Calculations on AgPtEuGe₂ [I4̄m2, #119] with PBEsol+U (remark: not the ground state) yield a magnetic moment of 1.4 Bohr magnetons per atom.
With linear response in r2SCAN, we obtain for Sc5Zr3N8 [R-3m] an EPC constant λ of 0.37.
Calculations on MoSn₂O₆ [P4₂/mnm, #136] with r2SCAN+U and HSE06 (remark: has imaginary modes) yield an ε_inf of 4.68, a refractive index (RI) of 2.16, a birefringence Δn of 0.134, an optical reflectivity at photon energies below E_g of 0.135, an α_e of 14.1 Å³ per formula unit and a maximum polar LO phonon wavenumber of 761 cm^-1.
Calculations on CsGeB₃O₇ [Pna2₁, #33] with r2SCAN+D3 yield a calculated direct gap E_g^dir of 5.58 eV. Experimentally, it has a band gap of 5.76 eV.
With r2SCAN with HSE06 band edges, we obtain for a F dopant on an O site (F_O) in ZrSr₂O₄ [Pbam, #55] (4g site at (0.21, 0.05, 0), under growth conditions most favorable to the defect) (remark: further charges may be stable) a formation energy in the +1 charge state with the Fermi level at the valence band maximum of -3.69 eV, a formation energy in the 0 charge state with the Fermi level at the valence band maximum of 0.84 eV and a formation energy in the -1 charge state with the Fermi level at the valence band maximum of 5.99 eV.
With DFT (r2SCAN), we obtain for Ga₅Ir₂Sc₅ [Immm, #71] an avg. Im ε_inter for λ from 800 to 2500 nm of 29.
Calculations on Cd₂HgS₃ [Cc, #9] (evaluated at temperature T = 300 K) with r2SCAN+rVV10 yield an intragrain lattice thermal conductivity along a for a grain size of 100 nm of 0.80 W m⁻¹ K⁻¹, a κ_L along b in a single 100 nm grain of 0.65 W m⁻¹ K⁻¹ and a lattice thermal conductivity along the c axis within a single 100 nm grain of 0.86 W m⁻¹ K⁻¹.
Calculations on In4GaP3Sb2 [R3m] (+1.6% biaxial strain in the (11-20) plane) with DFT (r2SCAN) (remark: without LO-TO splitting) yield a highest Γ-point phonon frequency of 311 cm^-1.
Calculations on yaroshevskite (V₄Cu₉O₁₈Cl₂) with r2SCAN shifted to the HSE06 gap yield a calculated absorption threshold measured from the band-gap energy of 0.03 eV, a photon energy hν at the 10 per micron onset of direct absorption of 3.48 eV, a 589 nm absorption coefficient due to k-conserving transitions of 0.00 per μm and an ideal solar cell efficiency for a 0.5 μm thick absorber with direct absorption only of 7.4 %.
With DFT (r2SCAN), we obtain for Hf2Zn3Ga3 [Pmmm] a volume of 16 Å³ per atom.
With hybrid DFT (HSE06), we obtain for MgZn6O7 [R3] a calculated direct gap E_g^dir of 2.74 eV, a mass density of 5.26 g/cm³ and a ΔE vs. competing phases of 24 meV per atom.
Calculations on Sr₃OS₂ [P3̄m1, #164] with WC yield an effective mass of electrons of 0.47 mₑ.
With r2SCAN+rVV10, we obtain for AlFr₄SbCl₁₂ [P4/mmm, #123] an energy above the hull (EAH) of 0.0 meV per atom, a mass density of 4.39 g/cm³ and a formation energy per atom including spin-orbit coupling of -1.836 eV atom⁻¹.
Calculations on FeNa₆F₈ [Immm, #71] with hybrid DFT (HSE06) yield a maximum absolute site-projected moment within Fe spheres of 3.48 μ_B.
With DFT (r2SCAN), we obtain for a (11̄1)-oriented surface of Ta₁₇CrN₉ [P1, #1] a γ_surf of 3.0 J m-2.
With r2SCAN+U, we obtain for C-type CrP₃O₉ an energy above the hull (EAH) of 0.0 meV per atom and a mass density of 3.09 g/cm³.
Calculations on CuAl [I41/amd] with DFT (r2SCAN) yield an elastic tensor component C11 of 165 GPa, an elastic tensor component C12 of 130 GPa, an elastic tensor component C13 of 83.9 GPa, an elastic tensor component C33 of 214 GPa, an elastic tensor component C44 of 18.8 GPa and an elastic tensor component C66 of 35.8 GPa.
Calculations on Zr13Rh2 [P-1] with DFT (r2SCAN) yield an electric field gradient V_zz at Rh of 6.97 ×10²¹ V/m² and a quadrupole asymmetry parameter for rhodium of 0.25.
With r2SCAN+D4, we obtain for In3B2PAs4 [Imm2] (remark: doubtful: it includes the strain energy of another functional's geometry) a formation enthalpy of 0.0 eV atom⁻¹.
With DFT (r2SCAN), we obtain for HgMnSe₄C₄N₄ [I4̄, #82] an electric field gradient V_zz at Mn of 0.56 ×10²¹ V/m², a quadrupole asymmetry parameter for manganese of 0.00, a modulus of the manganese nuclear quadrupole coupling e²Qq/h of 4.46 MHz, a highest Mn NQR frequency of 1.34 MHz and a quadrupole asymmetry parameter for carbon of 0.01.
With r2SCAN+rVV10, we obtain for Fm-3m Al(100) on Fm-3m MgO(100) a minimum atom–atom distance between film and substrate of 1.85 Å and an interface dipole (ID) of 1.26 eV.
With DFT (r2SCAN), we obtain for Pd₉Zr₂Y [P4/mmm, #123] an ε_2^inter(0.5 eV) of 1.7, an ε_2^inter(0.75 eV) of 1.2, an ε_2^inter(1 eV) of 3.9, an ε_2^inter(1.25 eV) of 6.3, an ε_2^inter(1.5 eV) of 14 and an ε_2^inter(2 eV) of 37.
Calculations on LaBi3Mn8O20 [Pm] with r2SCAN+U yield an energy above the hull (EAH) of 0.0 meV per atom, a mass density of 6.73 g/cm³ and a formation energy per atom including spin-orbit coupling of -1.969 eV atom⁻¹.
Calculations on Al₄SrO₇ [C2/c, #15] with DFT (r2SCAN) yield a phonon frequency ω of the mode with the highest Raman intensity of 398 cm^-1, a percentage contribution of the strongest mode to the total integrated Raman intensity of 20, a scattering efficiency of the most intense Raman band of 10 ×10⁻⁹ per cm per sr, a spectrally integrated Raman efficiency (all bands) of 49 ×10⁻⁹ per cm per sr and a mean optical dielectric constant of 2.66.